tetragonal Al2SbO6 [No. 136] / r2SCAN meta-GGA / unit cell volume (18 atoms): 177.1 Å³ / volume per atom: 9.840 Å³
monoclinic Al3CuPt4 [No. 10] / DFT (PBEsol) / unit cell volume (Z = 1): 111.9 Å³
trigonal Zn2Pt2Ba3As4 [No. 164] / r²SCAN+rVV10 / unit cell volume (Z = 1): 273.2 Å³ / volume per atom: 24.84 Å³
trigonal ZnScCsF6 [No. 149] / optB88-vdW / unit cell volume (9 atoms): 162.2 Å³
orthorhombic VTiSi4 [No. 22] / DFT (PBEsol) / unit cell volume (Z = 4): 313.9 Å³ / volume per atom: 13.08 Å³
orthorhombic Al2Sr5F16 [No. 68] / r2SCAN meta-GGA / unit cell volume (Z = 4): 1311 Å³ / volume per atom: 14.25 Å³
orthorhombic GaInAsP [No. 24] / HSE06 hybrid DFT / unit cell volume: 386.7 Å³ / number of atoms in the cell: 16
cubic TiNi2O4 [No. 227] / rigid-ion Morse (force field) / unit cell volume (Z = 8): 591.6 Å³ / volume per atom: 10.56 Å³
orthorhombic Ga2MgGeN4 [No. 36] / r2SCAN meta-GGA / unit cell volume: 368.6 Å³ / number of formula units Z: 4
TiMoTe [P4/nmm] / r²SCAN+D4 / unit cell volume (6 atoms): 120.7 Å³
Hg12Zn5RhO18 [Cm] / r2SCAN meta-GGA / unit cell volume: 1103 Å³ / number of atoms in the cell: 72
ZnPtH6 [R-3] / mBEEF / unit cell volume (hexagonal axes, Z = 3): 217.2 Å³